## CsI<sub>2</sub> (space group C2/m)
WC results
conventional cell volume (12 atoms): 632.6 Å³
volume per atom: 52.72 Å³

## V<sub>3</sub>Cr<sub>2</sub>O<sub>6</sub> (space group C2/m)
r²SCAN+U results
conventional cell volume (22 atoms): 222.9 Å³
volume per atom: 10.13 Å³

## Hg<sub>3</sub>MgTe<sub>4</sub> (space group Pm)
DFT (r2SCAN) results
conventional cell volume: 280.9 Å³
number of formula units Z: 1

## NiNb<sub>2</sub> (space group Fmmm)
hybrid DFT (HSE06) results
conventional cell volume: 182.7 Å³
number of atoms in the cell: 12

## Zn<sub>2</sub>Au (space group Fd-3m)
DFT (r2SCAN) results
conventional cell volume (Z = 8): 357.4 Å³

## Pd2PtHg2O8 (space group C2/m)
WC results
conventional cell volume: 337.4 Å³
number of atoms in the cell: 26
volume per atom: 12.98 Å³

## LaLuO3 (space group P-6m2)
PET-MAD-S 1.6 (machine-learned potential) results
conventional cell volume: 99.17 Å³
number of atoms in the cell: 5

## LiSi (space group I4<sub>1</sub>/amd)
DFT (r2SCAN) results
conventional cell volume: 334.8 Å³
number of atoms in the cell: 24

## spinel Fe<sub>2</sub>CoO<sub>4</sub> (space group Fd-3m)
r²SCAN+U results
conventional cell volume (56 atoms): 604.2 Å³

## MnCu<sub>2</sub>TlS<sub>4</sub> (space group I-42m)
DFT (r2SCAN) results
conventional cell volume: 327.8 Å³
number of formula units Z: 2
volume per atom: 20.49 Å³

## NiPtV<sub>2</sub>Si<sub>2</sub> (space group R3m)
PET-OMat-S (machine-learned potential) results
conventional cell volume (hexagonal axes): 270.6 Å³
number of formula units Z: 3

## InGa5Sb6 (space group R3)
DFT-PBEsol results
conventional cell volume (hexagonal axes, Z = 3): 1062 Å³

## HfZrGeO6 (space group P3m1)
CHGNet 0.3.0 (machine-learned potential) results
conventional cell volume (Z = 1): 95.42 Å³

## PtPd<sub>2</sub>Ti (space group I4/mmm)
DFT (r2SCAN) results
conventional cell volume (16 atoms): 237.9 Å³

## Ni9Ga3BC2 (space group P-3m1)
hybrid DFT (HSE06) results
conventional cell volume: 158.3 Å³
number of formula units Z: 1

## BiRh<sub>2</sub>PS<sub>2</sub> (space group P2<sub>1</sub>)
MACE-MPA-0+D3(BJ) (machine-learned potential) results
conventional cell volume: 208.1 Å³
number of atoms in the cell: 12
volume per atom: 17.34 Å³

## PdRb<sub>6</sub>Ge<sub>4</sub>Cl<sub>24</sub> (space group C2/m)
r²SCAN+rVV10 results
conventional cell volume: 2004 Å³
number of formula units Z: 2

## GaCu<sub>4</sub>Pt (space group P-3m1)
DFT (r2SCAN) results
conventional cell volume: 76.05 Å³
number of formula units Z: 1
volume per atom: 12.67 Å³

## α-MgCl<sub>2</sub> (space group R-3m)
PBE+D2 results
conventional cell volume (hexagonal axes, 9 atoms): 205.1 Å³

## Ag<sub>2</sub>Au<sub>2</sub>Ti<sub>7</sub>Zr (space group I4mm)
DFT-PBEsol results
conventional cell volume (24 atoms): 410.0 Å³

## Tl<sub>4</sub>Sb<sub>4</sub>TeS<sub>7</sub> (space group P1)
vdW-DF-cx results
conventional cell volume: 432.8 Å³
number of atoms in the cell: 16

## MnZnSiO<sub>4</sub> (space group R-3)
r²SCAN+U results
conventional cell volume (hexagonal axes, Z = 18): 1633 Å³

## thortveitite (Sc<sub>2</sub>Si<sub>2</sub>O<sub>7</sub>) (space group C2/m)
MACE-MPA-0 (machine-learned potential) results
conventional cell volume: 261.1 Å³
number of formula units Z: 2

## double perovskite WCdBa<sub>2</sub>O<sub>6</sub> (space group Fm-3m)
hybrid DFT (HSE06) results
conventional cell volume: 582.8 Å³
number of formula units Z: 4
volume per atom: 14.57 Å³

## SnSiC<sub>2</sub> (space group P-4m2)
PBEsol+D3(BJ) results
conventional cell volume (4 atoms): 51.40 Å³

## CrGeO<sub>4</sub> (space group I4<sub>1</sub>md)
hybrid DFT (HSE06) results
conventional cell volume: 222.5 Å³
number of atoms in the cell: 24

## GaIn<sub>4</sub>As<sub>2</sub>Sb<sub>3</sub> (space group R3m)
PET-OMat-S (machine-learned potential) results
conventional cell volume (hexagonal axes): 974.1 Å³
number of formula units Z: 3

## SnGe<sub>3</sub> (space group R3m)
DFT-PBEsol results
conventional cell volume (hexagonal axes, 12 atoms): 309.2 Å³

## Pt<sub>2</sub>NaS<sub>3</sub> (space group R-3m)
DFT (r2SCAN) results
conventional cell volume (hexagonal axes, 36 atoms): 742.9 Å³

## InZrPd<sub>2</sub> (space group P6<sub>3</sub>/mmc)
DFT (r2SCAN) results
conventional cell volume (Z = 2): 148.6 Å³

## Rb2HgF4 (space group Fd-3m)
DFT (r2SCAN) results
conventional cell volume (56 atoms): 1250 Å³
volume per atom: 22.33 Å³

## orthorhombic PbCsBr<sub>3</sub>
HSE06+D3 results
conventional cell volume (Z = 4): 771.2 Å³